DFT results

Within r2SCAN meta-GGA, glassy Ge47Te23Se30 (remark: a learned potential made the glass) is found to have a static dielectric constant of 23.259.

Within r2SCAN meta-GGA, amorphous Hf55Al45 oxide (remark: a learned potential made the glass) is found to have a static dielectric constant of 15.172.

amorphous Hf40Al36Ti24 oxide was studied in r2SCAN meta-GGA (remark: a learned potential made the glass), where its static dielectric constant equals 17.0.

amorphous Si69Al20Zn11 oxide was studied in r2SCAN meta-GGA (remark: a learned potential made the glass), where its static dielectric constant equals 5.307.

amorphous Al53Hf21Sc20Si6 oxide was studied in r2SCAN meta-GGA (remark: a learned potential made the glass), where its static dielectric constant equals 11.927.

amorphous Zn66Si22Ga12 oxide was studied in r2SCAN meta-GGA (remark: a learned potential made the glass), where its static dielectric constant equals 9.555.

glassy Si0.61Sr0.39O1.294N0.211 was studied in r2SCAN meta-GGA (remark: a learned potential made the glass), where its static dielectric constant equals 8.632.

glassy Si0.73Ca0.27O0.957N0.515 was studied in r2SCAN meta-GGA (remark: a learned potential made the glass), where its static dielectric constant equals 8.371.